Compound & Space group & Case & Functional & Remark & Result \\
\hline
Y2NiPtAl4 & Amm2 & - & r2SCAN & - & average QTAIM atomic volume of Y 16.0 Å3; average QTAIM atomic volume of Ni 26.9 Å3; average QTAIM atomic volume of Pt 36.0 Å3; average QTAIM atomic volume of Al 13.2 Å3 \\
ZnInF4 & P1, no. 1 & - & r2SCAN & - & maximum longitudinal piezoelectric stress coefficient 0.81 C/m²; piezoelectric coefficient d33 maximized over crystal orientation 8.6 pC/N; maximum shear piezoelectric coefficient d 18.6 pC/N; hydrostatic d coefficient magnitude 6.8 pC/N; maximum longitudinal piezoelectric voltage coefficient 49.7 mV m/N; maximum piezoelectric coupling k² for the thickness mode 3.5 % \\
Y6Ag2In & Immm, no. 71 & - & r2SCAN & - & bare plasma frequency ωpl 1.46 eV; r.m.s. Fermi speed 1.60 ×10⁵ m/s; bulk resistivity × electron mean free path 40.9 ×10⁻¹⁶ Ω m²; plasma frequency along the direction where it is lowest 1.31 eV; largest principal plasma frequency 1.67 eV; resistivity–mean free path product along the best axis 31.5 ×10⁻¹⁶ Ω m² \\
orthorhombic Ca2Ge(100) surface & - & top layer Ca, then Ca and 2 Ge & r2SCAN & - & Ca surface-atom displacement along the outward normal, referenced to the slab center -0.36 Å \\
AuAl7 & Fm-3m, no. 225 & - & r2SCAN & - & E_form -0.07 eV/atom \\
Cs2CuBr4 & Pnma, no. 62 & - & r2SCAN+rVV10 & - & modulus of rigidity (G) 5.1 GPa; E 13.8 GPa; Poisson ratio 0.35; crystal density 4.27 g/cm3; bulk modulus (K) 14.9 GPa; universal anisotropy index A^U 2.3 \\
ilmenite-type ZnTiO3 & - & fluorine on the oxygen site & HSE06 & further charges may be stable & ZPL (h⁺ capture at q = 0) 3.94 eV; E_rel (h⁺ capture at q = 0) 1.08 eV; average phonon energy for hole capture in charge state 0 72 meV; HR factor S, lower limit (h⁺ capture, charge state 0) 15.1; classical activation energy for non-radiative capture of a hole by the defect with charge 0 1.88 eV; photoluminescence peak energy for radiative recombination of a valence-band hole with the defect in charge state 0 2.85 eV \\
Cu4AuGa & Pmmn, no. 59 & - & r2SCAN & - & electronic DOS at the Fermi energy 0.29 per eV per atom \\